Simulation summary

La2AuZn (P4/mmm); PBE; volume of the conventional unit cell (4 atoms): 107.5 Å³
CsLaBe4N4 (P4/mcc); r²SCAN+rVV10; volume of the conventional unit cell: 258.8 Å³; number of formula units Z: 2
Ba2V2Te2O11 (P21/m); optB86b-vdW; conventional cell volume: 546.7 Å³; number of atoms in the cell: 34
Te (P41); rVV10; volume of the conventional unit cell (4 atoms): 143.8 Å³; volume per atom: 35.96 Å³
NiBe5C (P4/mmm); PBE; volume of the unit cell (7 atoms): 54.25 Å³
SmRh2Si2 (I4/mmm); PBE; unit cell volume: 168.6 Å³; number of formula units Z: 2; volume per atom: 16.86 Å³
HfZrMo4 (F-43m); PBEsol; unit cell volume (24 atoms): 424.1 Å³
Pt3NiGeSi3 (Pm); MACE-MPA-0 (machine-learned potential); unit cell volume (8 atoms): 119.6 Å³; volume per atom: 14.95 Å³